## In4Au3La(100) slab (P4/mmm, tetragonal)
GGA-PBEsol results
surface energy: 0.87 J m⁻²

## cubic diamond (C), substitutional Ga (GaC)
r2SCAN with HSE06 band edges results
remark: further charges may be stable
(0/1−) acceptor level above the valence band: 1.32 eV
(0/1−) acceptor level below the conduction band: 3.99 eV